Ba2Pd3P3 (space group Immm) was studied in PBEsol, where its conventional cell volume equals 639.6 Å³ and its number of atoms in the cell equals 32.
Within r2SCAN, CuAlTeSe (space group Cc) is found to have a conventional cell volume of 390.1 Å³ and a number of atoms in the cell of 16.
Within r2SCAN, MgPd₄Al₃ (space group I4/mmm) is found to have a conventional cell volume (Z = 2) of 232.3 Å³.
Within r2SCAN+rVV10, ZrTi₃N₄ (space group I4/mmm) is found to have a conventional cell volume (16 atoms) of 162.6 Å³ and a volume per atom of 10.16 Å³.
RaMgCl₄ (space group I4₁/a) was studied in r2SCAN+rVV10, where its conventional cell volume equals 713.5 Å³ and its number of atoms in the cell equals 24.
Sb₃AlNAs₃ (space group Cm) was studied in PBEsol, where its conventional cell volume equals 384.3 Å³ and its number of atoms in the cell equals 16.
Magnéli phase V₅O₉ was studied in r2SCAN+rVV10, where its conventional cell volume equals 276.9 Å³ and its number of formula units Z equals 2.
BN (space group P-6m2) was studied in rev-vdW-DF2, where its conventional cell volume (Z = 2) equals 35.54 Å³.
Within PBEsol, Sc₄Cu₄O₄SSe₃ (space group P4mm) is found to have a conventional cell volume (Z = 1) of 224.9 Å³ and a volume per atom of 14.06 Å³.
KTl₂AgF₈ (space group Pmmm) was studied in r2SCAN, where its conventional cell volume (12 atoms) equals 174.2 Å³.
Within MACE-MPA-0 (machine-learned potential), Ti₃Ru₃IrPt₂Sn₃ (space group Imm2) is found to have a conventional cell volume of 381.6 Å³ and a number of atoms in the cell of 24.
Zr₂PdSb₃ (space group P-4m2) was studied in SCAN, where its conventional cell volume (6 atoms) equals 132.8 Å³.
Within PBEsol, NbC (space group F-43m) is found to have a conventional cell volume (8 atoms) of 110.6 Å³.
CdZnS2 (space group P3m1) was studied in Stillinger-Weber (force field), where its conventional cell volume equals 88.62 Å³ and its number of formula units Z equals 1.
Within r2SCAN, Na₃Li₁₂MgV₁₅SiO₄₈ (space group P1) is found to have a conventional cell volume (80 atoms) of 960.0 Å³.
BaSr₂WN₄ (space group Pmn2₁) was studied in r2SCAN, where its conventional cell volume (16 atoms) equals 325.8 Å³.